First-principles data

r²SCAN+rVV10 predicts that La₂SnTe₅ in Pbam has a shear modulus of 20.9 GPa, a Young's modulus of 55.7 GPa, a Poisson ratio of 0.33, a density of 6.82 g/cm³, a hydrostatic bulk modulus of 55.1 GPa and a universal anisotropy index of 0.62.